At the PBEsol level, AuGaSe2 (I-42m) shows a bulk modulus of 30 GPa.

According to r²SCAN, orthorhombic Cu2ZrP2 (Cmcm) has a bulk modulus of 149 GPa.

At the r²SCAN level, tetragonal Al3PtCo2 (P4/mmm) shows a bulk modulus of 186 GPa.

According to r2SCAN+U, orthorhombic NiSm2BaO5 (Immm) has a bulk modulus of 138 GPa.